DFT results

gamma-In₂Se₃ [P6₁]; r2SCAN+rVV10; m*_DOS,e: 0.15 mₑ; hole DOS mass: 2.11 mₑ; minimum interband spacing to the next-higher band over near-edge electron states: 0.51 eV; effective electron mass m_n* in the direction of lowest mass: 0.15 mₑ; heaviest principal electron mass: 0.18 mₑ; abs(E_c↑ − E_c↓): 0.00 eV; vs experiment: In2Se3 (phase not stated): electron mass = 0.24 m_e